First-principles data

* monoclinic Ba<sub>3</sub>CuGa<sub>2</sub> [C2/c, no. 15]: r2SCAN states at the Fermi level 0.70 per eV per atom
* TaNi<sub>3</sub>/AlN(0001): r2SCAN with HSE06 band edges (remark: this method failed its lab check) electron barrier 2.92 eV, hole barrier 2.69 eV
* orthorhombic Ca<sub>3</sub>Zr<sub>2</sub>O<sub>7</sub> [Cmcm, no. 63], n-type carriers: HSE06 + SOC Seebeck coefficient at 300 K (doping 1e+18 per cm³) -486 μV/K, Seebeck coefficient at 300 K (doping 1e+19 per cm³) -291 μV/K, Seebeck coefficient at 300 K (doping 1e+20 per cm³) -116 μV/K, Seebeck coefficient at 300 K (doping 1e+21 per cm³) -30 μV/K
* rhombohedral Au<sub>4</sub>GeP<sub>10</sub> [R3m, no. 160]: r2SCAN unscreened plasma energy of free electrons 2.06 eV, least unscreened plasma energy over polarisations 1.93 eV, lowest plasmon 18.84 eV, sunlight absorbed by an opaque piece 58 %, daylight through a 10 nm film 29 %, width of hyperbolic range 0.00 eV
* tetragonal MgCd<sub>2</sub>Sb<sub>6</sub> [I4<sub>1</sub>22, no. 98], temperature: 600, bands: hse06, carriers: holes, doping: 19: phonons at Γ and the response to a field (r2SCAN+rVV10) static permittivity, as AMSET was given it 23.5, polar phonon's effective energy 10 meV
* BaHfSi3O9 [P-6c2], N on O's site, site 6k at 0.42 0.28 0.25: r2SCAN with HSE06 band edges (remark: further charges may be stable) zero phonon line (electron capture at charge 0) 3.90 eV, relaxation energy (electron capture at charge 0) 1.40 eV, mean phonon energy (electron capture at charge 0) 85 meV, classical barrier to nonradiative capture (electron capture at charge 0) 1.11 eV, emission peak if radiative (electron capture at charge 0) 2.50 eV, emission width at 300 K (electron capture at charge 0) 0.84 eV
* β-indium monoselenide [P6<sub>3</sub>/mmc, no. 194], As<sub>Se</sub> center, in the growth that favours it most: r2SCAN+rVV10 with HSE06 band edges formation energy with Fermi level in mid gap 0.82 eV
* orthorhombic Ca<sub>3</sub>InAs<sub>2</sub>N [Immm, no. 71]: r2SCAN + SOC (remark: The undoped crystal's own electrons and holes change the coefficient by 10 μV/K or more up to 10¹⁹ per cm³ at 300 K, up to 10²⁰ at 600 K and up to 10²⁰ at 900 K, and the second set's often at heavier doping and lower temperature too. Those values, of which some even have their sign reversed, hang on the gap, and on giving electrons and holes the same relaxation time. r2SCAN usually makes a gap too narrow. HSE06 gives these bands a gap of 0.02 eV) undoped Seebeck coefficient (c, 300 K) -80 μV/K, undoped Seebeck coefficient (c, 600 K) -81 μV/K, undoped Seebeck coefficient (c, 900 K) -71 μV/K
* tetragonal Ra<sub>3</sub>CoO<sub>5</sub> [I4/mcm, no. 140]: r2SCAN+U largest spin moment within a sphere 2.95 μB
* tetragonal MgSc<sub>2</sub>Ir [P4/mmm, no. 123]: PET-OMAD-S (machine-learned potential) (remark: doubtful: it relaxed to a cell whose proportions differ from the given one's by over 8%) formation energy -0.55 eV/atom
* RuSe<sub>2</sub>(100) [Pa-3] on a RbN<sub>3</sub>(112) [I4/mcm] substrate: r2SCAN+rVV10 with HSE06 band edges valence offset (film less substrate) 1.57 eV, conduction offset (film less substrate) -2.76 eV
* tetragonal Ba<sub>3</sub>CrO<sub>5</sub>(101) slab [I4/mcm, no. 140], terminated by a half-occupied layer of O, with O and Ba beneath, from the bulk band edges: HSE06 surface ionization energy 4.64 eV
* ZnInPS [R3m], (11-20) surface, 4.0 Å film: HSE06 calculated band gap 3.09 eV
* tetragonal Ta<sub>3</sub>Nb<sub>2</sub>Fe<sub>2</sub> [I4/mmm, no. 139]: r2SCAN magnetic moment 0.00 μB/atom
* RuTe2 [Pa-3], at 600 K: r2SCAN cubic forces at classical thermal displacements percent of harmonic 17, four phonon percent of heat carrying phonons scattering 11, tunnelling percent of conductivity 4
* CsWBr6 [R-3m], +1.5% biaxial strain in the (0001) plane: LDA volume 29.5 Å³/atom